- monoclinic Pd4Pt2Au (C2/m): r²SCAN N(EF) 1.45 per eV per atom
- tetragonal ordered Hf0.5Zr0.5PdAgIn (P-4m2): r²SCAN N(EF) 0.36 per eV per atom
- VCoPd (C2/m): r²SCAN N(EF) 0.53 per eV per atom
- orthorhombic YAg7Ga5 (Imm2): r²SCAN N(EF) 0.29 per eV per atom
- monoclinic La3Ni2Si4 (C2/m): r²SCAN N(EF) 0.58 per eV per atom
- orthorhombic Cu3Zn2Al (Cmmm): r²SCAN N(EF) 0.20 per eV per atom
- tetragonal SrRhGe (P4/nmm): r2SCAN+rVV10 N(EF) 0.46 per eV per atom
- orthorhombic CuPdPtS4 (Imma): r²SCAN N(EF) 0.24 per eV per atom
- monoclinic Nb6Mo3Ru (P2_1/m): r²SCAN N(EF) 0.58 per eV per atom
- Ca2ZnGa (P4/mmm): r²SCAN N(EF) 0.51 per eV per atom
- NbFeNi14 (P4/mmm): r²SCAN N(EF) 1.16 per eV per atom
- orthorhombic MoCrNiRu (Pmmm): r²SCAN N(EF) 0.61 per eV per atom
- orthorhombic CaCoTa2N4 (Cmcm): r²SCAN N(EF) 0.055 per eV per atom
- monoclinic Mg4Ag3Ga2 (C2/m): r²SCAN N(EF) 0.26 per eV per atom
- Fe6RhIr (P4/mmm): r²SCAN N(EF) 0.31 per eV per atom
- Ni8Ge2P (Immm): r²SCAN N(EF) 0.53 per eV per atom